Calculations on terbium pyrogermanate (Tb2Ge2O7) (space group Fd-3m) (element: Ge) with a learned potential, harmonic, on a structure that the potential relaxed and DFT didn't yield an upper-to-lower edge frequency ratio of the lowest phonon band gap (machine-learning potential, 1 if no gap) of 1, a MLIP zero-point energy E_ZPE of 71.1 meV atom⁻¹, a vibrational entropy at 298 K from a machine-learning potential of 195 J/(mol K), a centroid of the Ge partial VDOS from a machine-learned force field (MLFF) of 278 cm-1 and a √⟨u²⟩ per Cartesian direction for Ge at T = 298 K (machine-learned force field) of 0.051 angstrom. Calculations on Ga2Mg2Te5 (space group P-3m1) with a learned potential, harmonic, on a structure that the potential relaxed and DFT didn't yield an upper-to-lower edge frequency ratio of the lowest phonon band gap (machine-learning potential, 1 if no gap) of 1.06, a MLIP zero-point energy E_ZPE of 25.2 meV atom⁻¹ and a vibrational entropy at 298 K from a machine-learning potential of 361.8 J/(mol K). Calculations on V4RhCr3Ca8O24 (space group P-1) with a learned potential, harmonic, on a structure that the potential relaxed and DFT didn't yield an upper-to-lower edge frequency ratio of the lowest phonon band gap (machine-learning potential, 1 if no gap) of 1, a MLIP zero-point energy E_ZPE of 67.0 meV atom⁻¹ and a vibrational entropy at 298 K from a machine-learning potential of 712 J/(mol K). With PET-OMat, harmonic, on a structure that the potential relaxed and DFT didn't, we obtain for Zr2CuO5 (space group Cmmm) an upper-to-lower edge frequency ratio of the lowest phonon band gap (machine-learning potential, 1 if no gap) of 1, a MLIP zero-point energy E_ZPE of 59.8 meV atom⁻¹ and a vibrational entropy at 298 K from a machine-learning potential of 174.4 J/(mol K). Calculations on Ir3WSi4 (space group P21/m) with PET-MAD, harmonic, on a structure that the potential relaxed and DFT didn't yield an upper-to-lower edge frequency ratio of the lowest phonon band gap (machine-learning potential, 1 if no gap) of 1.24, a MLIP zero-point energy E_ZPE of 42.5 meV atom⁻¹ and a vibrational entropy at 298 K from a machine-learning potential of 225.6 J/(mol K). With PET-MAD, harmonic, on a structure that the potential relaxed and DFT didn't, we obtain for Ru2HfSe6 (space group Pm) an upper-to-lower edge frequency ratio of the lowest phonon band gap (machine-learning potential, 1 if no gap) of 1, a MLIP zero-point energy E_ZPE of 32.1 meV atom⁻¹ and a vibrational entropy at 298 K from a machine-learning potential of 291.6 J/(mol K). Calculations on Ga5RuO4 (space group C2/m) with PET-MAD, harmonic, on a structure that the potential relaxed and DFT didn't yield an upper-to-lower edge frequency ratio of the lowest phonon band gap (machine-learning potential, 1 if no gap) of 1, a MLIP zero-point energy E_ZPE of 57.7 meV atom⁻¹ and a vibrational entropy at 298 K from a machine-learning potential of 225 J/(mol K). Calculations on Ag3Sc2Ge3 (space group Amm2) with PET-MAD, harmonic, on a structure that the potential relaxed and DFT didn't yield an upper-to-lower edge frequency ratio of the lowest phonon band gap (machine-learning potential, 1 if no gap) of 1, a MLIP zero-point energy E_ZPE of 25.9 meV atom⁻¹ and a vibrational entropy at 298 K from a machine-learning potential of 302.4 J/(mol K). With a learned potential, harmonic, on a structure that the potential relaxed and DFT didn't, we obtain for ReZr15O32 (space group P1) an upper-to-lower edge frequency ratio of the lowest phonon band gap (machine-learning potential, 1 if no gap) of 1, a MLIP zero-point energy E_ZPE of 71.6 meV atom⁻¹ and a vibrational entropy at 298 K from a machine-learning potential of 797 J/(mol K). With PET-MAD, harmonic, on a structure that the potential relaxed and DFT didn't, we obtain for Mg3O2Se (space group P4/mmm) an upper-to-lower edge frequency ratio of the lowest phonon band gap (machine-learning potential, 1 if no gap) of 1, a MLIP zero-point energy E_ZPE of 59.9 meV atom⁻¹ and a vibrational entropy at 298 K from a machine-learning potential of 129.6 J/(mol K). Calculations on ScSbSe2 (space group P21/m) with PET-MAD, harmonic, on a structure that the potential relaxed and DFT didn't yield an upper-to-lower edge frequency ratio of the lowest phonon band gap (machine-learning potential, 1 if no gap) of 1, a MLIP zero-point energy E_ZPE of 26.6 meV atom⁻¹ and a vibrational entropy at 298 K from a machine-learning potential of 153.6 J/(mol K). With PET-OMat, harmonic, on a structure that the potential relaxed and DFT didn't, we obtain for VZrGe2 (space group Pbam) an upper-to-lower edge frequency ratio of the lowest phonon band gap (machine-learning potential, 1 if no gap) of 1, a MLIP zero-point energy E_ZPE of 34.0 meV atom⁻¹ and a vibrational entropy at 298 K from a machine-learning potential of 123.6 J/(mol K). With PET-OMat, harmonic, on a structure that the potential relaxed and DFT didn't, we obtain for Gd2Sr2O5 (space group Pbam) an upper-to-lower edge frequency ratio of the lowest phonon band gap (machine-learning potential, 1 if no gap) of 1, a MLIP zero-point energy E_ZPE of 45.0 meV atom⁻¹ and a vibrational entropy at 298 K from a machine-learning potential of 240.3 J/(mol K). Calculations on Ta2FeTe6 (space group C2/m) with PET-OMat, harmonic, on a structure that the potential relaxed and DFT didn't yield an upper-to-lower edge frequency ratio of the lowest phonon band gap (machine-learning potential, 1 if no gap) of 1.05, a MLIP zero-point energy E_ZPE of 21.8 meV atom⁻¹ and a vibrational entropy at 298 K from a machine-learning potential of 380.7 J/(mol K). With PET-MAD, harmonic, on a structure that the potential relaxed and DFT didn't, we obtain for SrCo2GeO6 (space group P63/m) an upper-to-lower edge frequency ratio of the lowest phonon band gap (machine-learning potential, 1 if no gap) of 1.07, a MLIP zero-point energy E_ZPE of 75.2 meV atom⁻¹ and a vibrational entropy at 298 K from a machine-learning potential of 157 J/(mol K). Calculations on AlNiAsSe (space group P3m1) with PET-MAD, harmonic, on a structure that the potential relaxed and DFT didn't yield an upper-to-lower edge frequency ratio of the lowest phonon band gap (machine-learning potential, 1 if no gap) of 1, a MLIP zero-point energy E_ZPE of 36.7 meV atom⁻¹ and a vibrational entropy at 298 K from a machine-learning potential of 124.0 J/(mol K). Calculations on SrHf2CoP4 (space group C2/m) with PET-OMat, harmonic, on a structure that the potential relaxed and DFT didn't yield an upper-to-lower edge frequency ratio of the lowest phonon band gap (machine-learning potential, 1 if no gap) of 1.33, a MLIP zero-point energy E_ZPE of 38.4 meV atom⁻¹ and a vibrational entropy at 298 K from a machine-learning potential of 244.0 J/(mol K). Calculations on In2SnO5 (space group P-1) with PET-MAD, harmonic, on a structure that the potential relaxed and DFT didn't yield an upper-to-lower edge frequency ratio of the lowest phonon band gap (machine-learning potential, 1 if no gap) of 1.02, a MLIP zero-point energy E_ZPE of 63.5 meV atom⁻¹ and a vibrational entropy at 298 K from a machine-learning potential of 166.4 J/(mol K). Calculations on Cu2Bi2O5 (space group P42/m) with PET-OMat, harmonic, on a structure that the potential relaxed and DFT didn't yield an upper-to-lower edge frequency ratio of the lowest phonon band gap (machine-learning potential, 1 if no gap) of 1, a MLIP zero-point energy E_ZPE of 46.2 meV atom⁻¹ and a vibrational entropy at 298 K from a machine-learning potential of 252.0 J/(mol K). Calculations on WTiO5 (space group P21/c) with PET-MAD, harmonic, on a structure that the potential relaxed and DFT didn't yield an upper-to-lower edge frequency ratio of the lowest phonon band gap (machine-learning potential, 1 if no gap) of 1.01, a MLIP zero-point energy E_ZPE of 72.5 meV atom⁻¹ and a vibrational entropy at 298 K from a machine-learning potential of 124.6 J/(mol K). Calculations on WSiO5 (space group P4/n) with a learned potential, harmonic, on a structure that the potential relaxed and DFT didn't yield an upper-to-lower edge frequency ratio of the lowest phonon band gap (machine-learning potential, 1 if no gap) of 1.18, a MLIP zero-point energy E_ZPE of 90.3 meV atom⁻¹ and a vibrational entropy at 298 K from a machine-learning potential of 109.9 J/(mol K). With PET-MAD, harmonic, on a structure that the potential relaxed and DFT didn't, we obtain for In2SiO5 (space group C2/c) an upper-to-lower edge frequency ratio of the lowest phonon band gap (machine-learning potential, 1 if no gap) of 1.01, a MLIP zero-point energy E_ZPE of 76.5 meV atom⁻¹ and a vibrational entropy at 298 K from a machine-learning potential of 148.0 J/(mol K). Calculations on BaLiO3 (space group P-1) with a learned potential, harmonic, on a structure that the potential relaxed and DFT didn't yield an upper-to-lower edge frequency ratio of the lowest phonon band gap (machine-learning potential, 1 if no gap) of 1.14, a MLIP zero-point energy E_ZPE of 55.6 meV atom⁻¹ and a vibrational entropy at 298 K from a machine-learning potential of 124.5 J/(mol K). Calculations on BeHf6I12 (space group R-3) (element: Be) with a learned potential, harmonic, on a structure that the potential relaxed and DFT didn't yield an upper-to-lower edge frequency ratio of the lowest phonon band gap (machine-learning potential, 1 if no gap) of 1.08, a MLIP zero-point energy E_ZPE of 24.3 meV atom⁻¹, a vibrational entropy at 298 K from a machine-learning potential of 830 J/(mol K), a centroid of the Be partial VDOS from a machine-learned force field (MLFF) of 651 cm-1 and a √⟨u²⟩ per Cartesian direction for Be at T = 298 K (machine-learned force field) of 0.100 angstrom.